Within DFT-r2SCAN, NdPdP (P63/mmc) is found to have an EPC constant λ of 0.26, a Σλ_ν/λ for the three lowest phonon branches (ν = 1–3) of 15 %, a superconducting transition temperature neglecting 4f magnetic moments of 0.00 K, a superconducting critical temperature T_c in anisotropic theory with 4f magnetism ignored of 0.00 K, a phonon-enhanced Sommerfeld coefficient of 2.6 mJ/(K² mol of formula units) and a N(E_F) for both spins of 0.29 per eV per atom.
Y2Rh2CuSi3 (Amm2) was studied in DFT-r2SCAN, where its EPC constant λ equals 0.31, its Σλ_ν/λ for the three lowest phonon branches (ν = 1–3) equals 25 %, its critical temperature for superconductivity equals 0.00 K, its anisotropic T_c equals 0.00 K, its phonon-enhanced Sommerfeld coefficient equals 9.6 mJ/(K² mol of formula units) and its N(E_F) for both spins equals 0.39 per eV per atom.
RhIn3 (P42/mnm) was studied in DFT-r2SCAN, where its EPC constant λ equals 0.42, its Σλ_ν/λ for the three lowest phonon branches (ν = 1–3) equals 21 %, its critical temperature for superconductivity equals 0.19 K, its anisotropic T_c equals 0.26 K, its McMillan T_c equals 0.22 K and its Tc (Allen-Dynes) equals 0.23 K.
Within DFT-PBEsol, Fe2Co4AlSi (R-3m) is found to have an EPC constant λ for minority-spin electrons of 0.10 and a transport e-ph coupling strength of minority-spin electrons of 0.12.
Within PBEsol + spin-orbit coupling, TiTaC2 (P4/mmm) is found to have an EPC constant λ of 0.48, a Σλ_ν/λ for the three lowest phonon branches (ν = 1–3) of 36 %, a critical temperature for superconductivity of 2.0 K, an anisotropic T_c of 2.3 K, a McMillan T_c of 2.4 K and a Tc (Allen-Dynes) of 2.5 K.
DyMg3 (Fm-3m) was studied in DFT-r2SCAN, where its EPC constant λ equals 0.26, its Σλ_ν/λ for the three lowest phonon branches (ν = 1–3) equals 56 %, its superconducting transition temperature neglecting 4f magnetic moments equals 0.00 K, its superconducting critical temperature T_c in anisotropic theory with 4f magnetism ignored equals 0.00 K, its phonon-enhanced Sommerfeld coefficient equals 5.3 mJ/(K² mol of formula units) and its N(E_F) for both spins equals 0.45 per eV per atom.
Mo5As4 (I4/m) was studied in DFT-r2SCAN, where its EPC constant λ equals 0.43, its Σλ_ν/λ for the three lowest phonon branches (ν = 1–3) equals 24 %, its critical temperature for superconductivity equals 0.59 K, its anisotropic T_c equals 0.99 K, its McMillan T_c equals 0.67 K and its Tc (Allen-Dynes) equals 0.68 K.
Within DFT-r2SCAN, Ta5Mo4Mn (P4/mmm) is found to have an EPC constant λ of 0.22, a Σλ_ν/λ for the three lowest phonon branches (ν = 1–3) of 14 %, a critical temperature for superconductivity of 0.00 K, an anisotropic T_c of 0.00 K, a phonon-enhanced Sommerfeld coefficient of 14 mJ/(K² mol of formula units) and a N(E_F) for both spins of 0.47 per eV per atom.
Within DFT-r2SCAN, Li2AgSn2 (I41/amd) is found to have an EPC constant λ of 0.30, a Σλ_ν/λ for the three lowest phonon branches (ν = 1–3) of 22 %, a critical temperature for superconductivity of 0.00 K, an anisotropic T_c of 0.00 K, a phonon-enhanced Sommerfeld coefficient of 3.5 mJ/(K² mol of formula units) and a N(E_F) for both spins of 0.23 per eV per atom.
Within PBEsol + spin-orbit coupling, Sc8Te (P-62m) is found to have an EPC constant λ of 0.34, a Σλ_ν/λ for the three lowest phonon branches (ν = 1–3) of 25 %, a critical temperature for superconductivity of 0.00 K, an anisotropic T_c of 0.11 K, a phonon-enhanced Sommerfeld coefficient of 31 mJ/(K² mol of formula units) and a N(E_F) for both spins of 1.10 per eV per atom.
Within DFT-r2SCAN, CaCu5-type LaCu5 (P6/mmm) is found to have an EPC constant λ of 0.50, a Σλ_ν/λ for the three lowest phonon branches (ν = 1–3) of 46 %, a critical temperature for superconductivity of 0.79 K, an anisotropic T_c of 0.92 K, a McMillan T_c of 0.93 K and a Tc (Allen-Dynes) of 0.95 K.
Sc5AsS5 (C2/m) was studied in DFT-r2SCAN, where its EPC constant λ equals 0.26, its Σλ_ν/λ for the three lowest phonon branches (ν = 1–3) equals 7 %, its critical temperature for superconductivity equals 0.00 K, its anisotropic T_c equals 0.00 K, its phonon-enhanced Sommerfeld coefficient equals 10 mJ/(K² mol of formula units) and its N(E_F) for both spins equals 0.31 per eV per atom.